Within PET-OMat-S (machine-learned potential), Cd4P7Te (space group #1) (middle dopant–dopant configuration) is found to have a binding energy E_b of the defect pair (negative for attraction) of -0.282 eV.

Within r2SCAN+SOC, Sc2Cu2Hf2AsS7 (space group #1) (dopants close together) (remark: doubtful) is found to have a binding energy E_b of the defect pair (negative for attraction) of -0.918 eV.

Ti6Zn5CoN2 (space group Cm) (close pair) was studied in HSE (remark: doubtful: it includes the strain energy of another functional's geometry), where its binding energy E_b of the defect pair (negative for attraction) equals -0.453 eV.